DFT results

r²SCAN predicts that LuScN$_2$ (No. 166) has a cell volume (hexagonal axes, Z = 3) of 148.0 Å³ and a volume per atom of 12.33 Å³.
PET-MAD-S 1.6 (machine-learned potential) gives D022 hafnium trialuminide (No. 139) a conventional cell volume of 136.3 Å³, a number of formula units Z of 2 and a volume per atom of 17.03 Å³.
PBE+D3(BJ) predicts that MoSSe (P-6m2) has a cell volume (Z = 4) of 221.5 Å³.
MACE-MPA-0+D3(BJ) (machine-learned potential) predicts that GaInN2 (Cm) has a unit cell volume of 214.6 Å³, a number of formula units Z of 4 and a volume per atom of 13.41 Å³.
HSE gives LiCuSn$_2$Te$_2$Se (No. 186) a unit cell volume (Z = 2) of 355.7 Å³.
r²SCAN gives HfSnO$_4$ (No. 8) a unit cell volume of 343.2 Å³ and a number of formula units Z of 4.
GGA-PBE predicts that PdNi$_3$ (No. 65) has a volume of the unit cell of 97.19 Å³, a number of atoms in the cell of 8 and a volume per atom of 12.15 Å³.
r²SCAN gives Sr$_2$Ca$_3$O$_5$ (No. 12) a unit cell volume of 302.6 Å³ and a number of formula units Z of 2.